Calculated properties

r2SCAN meta-GGA gives Sr2Ca3N10 in I4/mmm a volume of the conventional unit cell of 411.9 Å³ and a number of formula units Z of 2.
MACE-MPA-0 (machine-learned potential) gives Cr2Mn3Al in P4/mmm, tetragonal a cell volume V of 70.56 Å³ and a number of atoms in the cell of 6.
DFT (PBEsol) gives Mg3Zn2Se5 in R-3m, rhombohedral a cell volume (hexagonal axes, 30 atoms) of 584.6 Å³.
r2SCAN meta-GGA predicts that Ta4VW in C2/m, monoclinic has a volume of the unit cell (Z = 2) of 203.6 Å³.
r2SCAN meta-GGA predicts that TaCo2In in P4/mmm, tetragonal (remark: doubtful) has a cell volume of 59.25 Å³ and a number of atoms in the cell of 4.
PBE+D3(BJ) gives Mg3ZnO4 in P4/mmm, tetragonal a unit-cell volume of 75.60 Å³, a number of atoms in the cell of 8 and a volume per atom of 9.450 Å³.
r²SCAN+U gives FeInMoO6 in P21, monoclinic a cell volume V of 465.8 Å³ and a number of atoms in the cell of 36.
r²SCANh predicts that HfTaO4 in C2/m has a volume of the conventional unit cell (Z = 4) of 289.7 Å³ and a volume per atom of 12.07 Å³.